compound, space group, method, E_f [eV/atom]
Y₃Ni₄Ga₄, Immm, DFT-r2SCAN, -0.58
InHO, P-1, SevenNet-0+D3(BJ) (machine-learned potential), -0.78